Lu (P63/mmc), +3% biaxial strain in the (11-20) plane, other dimensions held by r²SCAN -> average DOS within approximately ±0.2 eV of the Fermi level 1.778 states/eV per atom, mean Fermi speed 2.799 10⁵ m/s, direction-averaged Drude plasma frequency 3.837 eV, orientationally averaged ρλ figure of merit 10.52 10⁻¹⁶ Ω m², strain-induced change in total energy 18.21 meV per atom, mean in-plane stress (negative in compression) 2.975 GPa
TiVSiC3 (P3m1), strained +1.2% in shear between [11-20] and [1-100] by r²SCAN -> average DOS within approximately ±0.2 eV of the Fermi level 0.398 states/eV per atom, strain-induced change in total energy 0.574 meV per atom, tangential stress 1.331 GPa
Ga2Au2Ba (I4/mmm), +0.75% uniaxial strain parallel to [001] by rSCAN -> average DOS within approximately ±0.2 eV of the Fermi level 0.530 states/eV per atom
InLa2Ge (Fm-3m) by PBEsol -> average DOS within approximately ±0.2 eV of the Fermi level 0.834 states/eV per atom, mean Fermi speed 4.085 10⁵ m/s, direction-averaged Drude plasma frequency 4.236 eV, orientationally averaged ρλ figure of merit 15.62 10⁻¹⁶ Ω m²
Al4CuCo2Ni (R-3m) by HSE06 -> average DOS within approximately ±0.2 eV of the Fermi level 0.247 states/eV per atom
Cu4Ir (Immm) by BLYP -> average DOS within approximately ±0.2 eV of the Fermi level 0.566 states/eV per atom
MoNbSi (P-62m) by PBEsol -> average DOS within approximately ±0.2 eV of the Fermi level 0.400 states/eV per atom, shear modulus (VRH average) 120.2 GPa, aggregate Young's modulus Y (VRH) 307.5 GPa, stiffness matrix element C11 389.8 GPa, stiffness matrix element C12 161.8 GPa, stiffness matrix element C13 164.8 GPa
Al3NiTa2 (R-3m) by WC -> average DOS within approximately ±0.2 eV of the Fermi level 0.522 states/eV per atom
W3Au (Pm-3n) by PBEsol -> average DOS within approximately ±0.2 eV of the Fermi level 0.691 states/eV per atom
ZnNi2Y2 (Immm), strained +0.75% in shear between [100] and [010] by r²SCAN -> average DOS within approximately ±0.2 eV of the Fermi level 0.629 states/eV per atom, strain-induced change in total energy 0.167 meV per atom, tangential stress 0.393 GPa
InAuNiPd (Pmmm), -1% isotropic strain within the (001) plane by PBEsol -> average DOS within approximately ±0.2 eV of the Fermi level 0.274 states/eV per atom, strain-induced change in total energy 2.236 meV per atom, mean in-plane stress (negative in compression) -2.370 GPa
Sc3Mg5 (I4/mmm), (100) facet, 12.6 Å slab by HSE06 -> average DOS within approximately ±0.2 eV of the Fermi level 0.572 states/eV per atom
Pd4Pt4Fe (I4/mmm), (110) facet, 5.8 Å slab by HSE06 -> average DOS within approximately ±0.2 eV of the Fermi level 0.512 states/eV per atom, spin polarization ratio near the Fermi energy -36.30 %, maximum local spin moment 3.823 μ_B
Ga3InN3As (Cm) by HISS -> average DOS within approximately ±0.2 eV of the Fermi level 0.018 states/eV per atom
La3GaO (Pm-3m), on the lattice of La3AlO by PBEsol -> average DOS within approximately ±0.2 eV of the Fermi level 0.598 states/eV per atom
dicalcium cuprate (Immm) by MS2 -> average DOS within approximately ±0.2 eV of the Fermi level 0.116 states/eV per atom